formula	symmetry	system	functional	remark	result
Y2ZrAg3	P-3m1	-	r2SCAN	-	density of states within about 0.2 eV of the Fermi level 1.114 states/eV per atom; Drude plasma energy (mean over directions) 3.595 eV; Drude plasma energy (in the basal plane) 3.731 eV; Drude plasma energy (along c) 3.307 eV; resistivity times mean free path, ρλ (mean over directions) 12.85 10⁻¹⁶ Ω m²; resistivity times mean free path, ρλ (in the basal plane) 12.15 10⁻¹⁶ Ω m²
IrPbKH6	F-43m	-	r2SCAN	without LO-TO splitting	highest zone-center phonon 2022 cm-1
VTi3GaSe8	R3m	-	HSE06	-	calculated least direct gap 0.78 eV
Nb3Sr2LiO10	C2	-	HSE06	-	calculated band gap 2.96 eV
glassy Hf–Al–O–N (30.2 at.% Hf, 7.1 at.% Al, 45.7 at.% O and 16.9 at.% N)	-	-	r2SCAN with HSE06's shift	a learned potential made the glass	calculated Tauc gap 3.71 eV; refractive index at 633 nm 2.244
In8SnBi2	Immm	-	r2SCAN	-	resistivity times mean free path along worst axis 18.7 ×10⁻¹⁶ Ω m²
Fm-3m Rh(111) on R-3m CsICl2(11-20)	-	-	r2SCAN+rVV10 with HSE06 band edges	this method failed a lab check: a barrier's change between two metals on one substrate	electron barrier 2.28 eV; hole barrier 0.927 eV
NpZnPb2O8	Cmmm	-	r2SCAN	-	magnetic moment 0.00 μB/atom
CaRu2Si2	I4/mmm	-	r2SCAN	-	colour CIELAB (L*) 74; colour CIELAB (a*) -3; colour CIELAB (b*) 8; colour CIELAB (C*) 9
AlRb6Sb3	P21/m	neutral rubidium interstitial (Rb_{i}), 40-atom supercell, referenced to the pure elements	HSE06	doubtful: it includes the strain energy of another functional's geometry	formation energy 1.57 eV
ThK2SeS2	C2/m	niobium-for-thorium substitution (Nb_{Th}), under the most favorable growth conditions for the defect	r2SCAN+rVV10 with HSE06 band edges	-	formation energy with Fermi level in mid gap 1.33 eV
CrCa4N4	P-1	-	r2SCAN	-	formation energy -1.05 eV/atom
CoTa2Ti2	I4/mmm	-	r2SCAN	-	wavelength (dip in reflectance) 410 nm; reflectance (dip in reflectance) 51 %
C9H9NO2	P-1	-	r2SCAN+rVV10	-	electron mass (at 22° from the normal to the bc plane) 1.3 m_e; electron mass (at 21° from [01−1]) 2.6 m_e; electron mass (at 12° from [011]) 24 m_e
ZnC	P63/mmc	-	r2SCAN+rVV10	-	unscreened plasma energy of free electrons 6.06 eV; least unscreened plasma energy over polarisations 1.16 eV; lowest plasmon 2.19 eV; interband onset 0.38 eV; width of clear window above plasmon 0.00 eV; plasmonic quality −ε1/ε2 at 633 nm 0.26
Rh6Fe5Cr	Immm	-	r2SCAN	-	mean Bader charge (Cr) 0.89 e; mean Bader charge (Fe) 0.67 e; mean Bader charge (Rh) -0.70 e
C28H30O2S2	P-1	pressurized to 1.5 GPa	r2SCAN+D3(BJ)	-	electron effective mass 1.36 m_e
Au2Pd6V	P-62m	-	r2SCAN	-	resistivity times mean free path along worst axis 32.5 ×10⁻¹⁶ Ω m²
In2BiTe4	P4/nnc	holes	HSE06 + spin-orbit coupling	-	Seebeck coefficient at 900 K (doping 1e+18 per cm³) 616 μV/K; Seebeck coefficient at 900 K (doping 1e+19 per cm³) 441 μV/K; Seebeck coefficient at 900 K (doping 1e+20 per cm³) 247 μV/K; Seebeck coefficient at 900 K (doping 1e+21 per cm³) 82 μV/K
hexagonal GeSb4Te7	P-3m1	holes	HSE06 + spin-orbit coupling	-	Seebeck coefficient at 900 K (doping 1e+18 per cm³) 71 μV/K; Seebeck coefficient at 900 K (doping 1e+19 per cm³) 165 μV/K; Seebeck coefficient at 900 K (doping 1e+20 per cm³) 192 μV/K; Seebeck coefficient at 900 K (doping 1e+21 per cm³) 62 μV/K
SrAg2GeF8	P2/m	-	r2SCAN	-	electrons per atom (filled shells, F 2p) 5.7; band centre from the valence band top (filled shells, F 2p) -4.33 eV
GeSi6C	Amm2	under uniaxial strain of +0.75% in the [001] direction	r2SCAN	-	lattice constant a 3.660 Å; lattice constant b 7.383 Å; lattice constant c 10.51 Å; density 2.961 g/cm³; mean distance to the nearest neighbour 2.149 Å; shortest distance from Ge to its first shell of neighbours 2.297 Å
LiPdSr2As2	Pmmn	-	LDA	doubtful: it includes the strain energy of another functional's geometry	energy relative to the Amm2 order 12.32 meV/atom
Al6Au12Ag	R-3	-	r2SCAN	-	absorption of a small sphere in water (400 to 700 nm) 17 μm²/μm³; absorption of a small sphere in water (700 to 1350 nm) 2.9 μm²/μm³
InPt2Ge	Pbcm	-	r2SCAN	-	interband ε2 (3 eV) 10; interband ε2 (5 eV) 8.5
Ni6PdRh2Fe3	Pmm2	-	HSE12s	doubtful: the cell isn't fully relaxed	density of states within about 0.4 eV of the Fermi level 0.359 states/eV per atom; spin polarisation near the Fermi level -41.90 %; largest spin moment on one atom 3.844 μB
In3Pt12Mg	P4/mmm	-	r2SCAN	-	unscreened plasma energy of free electrons 4.51 eV; least unscreened plasma energy over polarisations 3.88 eV; lowest plasmon 22.73 eV; sunlight absorbed by an opaque piece 37 %; daylight through a 10 nm film 13 %; width of hyperbolic range 0.00 eV
NaGaSe2	I-42d	-	PBEsol	-	calculated smallest direct gap 1.746 eV
alphaII-VO5P	-	vanadium vacancy (Vac_{V})	HSE06	further charges may be stable	transition level above valence band (+1/0) 1.26 eV; transition level below conduction band (+1/0) 1.85 eV; transition level above valence band (0/-1) 1.44 eV; transition level below conduction band (0/-1) 1.66 eV; transition level above valence band (-1/-5) 2.92 eV; transition level below conduction band (-1/-5) 0.18 eV
AlZn2CuSr	Imm2	-	r2SCAN	-	width of hyperbolic range 0.00 eV; mean interband ε2 from 800 to 2500 nm 30
FeSr4SbO8	Cmmm	-	r2SCAN+U	-	electron effective mass 29.00 m_e
Cd3Te2S	Cc	-	r2SCAN+rVV10	-	formation energy -0.59 eV/atom